S₂Ta in R3̄m, no. 166
functional: r²SCAN+D3(BJ)
unit cell volume (hexagonal axes, 18 atoms): 351.9 Å³

BReTa in Ima2, no. 46
functional: r2SCAN
unit cell volume (12 atoms): 149.8 Å³

LiSr5GdMg5O12 in P-1
functional: r2SCAN
unit cell volume: 622.1 Å³
number of formula units Z: 2
volume per atom: 12.96 Å³

B₈CaLa in Cmmm, no. 65
functional: PBE
unit cell volume (40 atoms): 433.2 Å³

HfO₄Zn₂ in Pbam, no. 55
functional: PET-MAD-S 1.6 (machine-learned potential)
unit cell volume (14 atoms): 163.2 Å³

L12 Au₃Pt
functional: r2SCAN
unit cell volume: 67.79 Å³
number of atoms in the cell: 4

Fe₂Ge₂Lu in Pbcm, no. 57
functional: r2SCAN
unit cell volume: 305.0 Å³
number of atoms in the cell: 20

ClCrF in Pmmn, no. 59
functional: r²SCAN+rVV10
unit cell volume: 108.7 Å³
number of formula units Z: 2

Cu₂GeS₂Te in Cc, no. 9
functional: r2SCAN
unit cell volume: 500.4 Å³
number of atoms in the cell: 24

AlMnPb in I4mm, no. 107
functional: PBEsol
unit cell volume (Z = 2): 113.4 Å³
volume per atom: 18.90 Å³

HgSb2O6 in P-31m
functional: SevenNet-l3i5+D3(BJ) (machine-learned potential)
unit cell volume (Z = 1): 122.2 Å³

rhombohedral Al4C3 in R-3m
functional: SevenNet-l3i5 (machine-learned potential)
unit cell volume (hexagonal axes, 21 atoms): 244.8 Å³

InPaPb₂S₆ in P2₁/c, no. 14
functional: PBEsol
unit cell volume (20 atoms): 482.2 Å³

AlBN₂ in Cm, no. 8
functional: r²SCAN+rVV10
unit cell volume (8 atoms): 71.43 Å³
volume per atom: 8.929 Å³

CrB-type SiY
functional: PET-OMAD-S (machine-learned potential)
unit cell volume: 168.4 Å³
number of atoms in the cell: 8
volume per atom: 21.05 Å³

InLaPt4 in F-43m
functional: r²SCAN+SOC
unit cell volume: 454.8 Å³
number of atoms in the cell: 24
volume per atom: 18.95 Å³

cubic Cl₂Sr
functional: PBE
unit cell volume (12 atoms): 349.1 Å³

AlNiTaW in F4̄3m, no. 216
functional: EAM (force field)
unit cell volume (16 atoms): 255.2 Å³
volume per atom: 15.95 Å³

CuNiSiSr in P6₃mc, no. 186
functional: r2SCAN
unit cell volume (8 atoms): 151.0 Å³

Cd₃HgS₃Se in Imm2, no. 44
functional: HSE06
unit cell volume: 848.9 Å³
number of formula units Z: 4

Fe₉LaY₂ in R3̄m, no. 166
functional: PBEsol
unit cell volume (hexagonal axes): 526.4 Å³
number of formula units Z: 3

O₆Ru₂V in P2₁, no. 4
functional: r²SCAN+U
unit cell volume: 185.2 Å³
number of formula units Z: 2
volume per atom: 10.29 Å³

perovskite BiO₃Sr
functional: PBEsol
unit cell volume (Z = 4): 308.0 Å³

EuRuSi in P4/nmm, no. 129
functional: r2SCAN
unit cell volume (6 atoms): 124.7 Å³

strontianite (CO₃Sr) in Pnma, no. 62
functional: PBEsol
unit cell volume: 255.5 Å³
number of formula units Z: 4
volume per atom: 12.78 Å³

MgCuIn in F-43m
functional: optPBE-vdW
unit cell volume (Z = 4): 250.0 Å³

Sc2SbS in Pmmn
functional: vdW-DF3-opt2
unit cell volume (8 atoms): 171.2 Å³

IrNi3Si4 in Pm
functional: SevenNet-l3i5 (machine-learned potential)
unit cell volume: 103.0 Å³
number of atoms in the cell: 8
volume per atom: 12.88 Å³

CaY₃ in P6̄m2, no. 187
functional: r2SCAN
unit cell volume: 141.6 Å³
number of atoms in the cell: 4

HgO₅PTl in C2/c, no. 15
functional: r2SCAN
unit cell volume: 443.5 Å³
number of formula units Z: 4

ClCsO₄ in P4₂/nmc, no. 137
functional: r2SCAN
unit cell volume (Z = 2): 241.1 Å³
volume per atom: 20.09 Å³

CN₄Ti₅ in C2/m, no. 12
functional: r2SCAN
unit cell volume: 192.0 Å³
number of formula units Z: 2
volume per atom: 9.600 Å³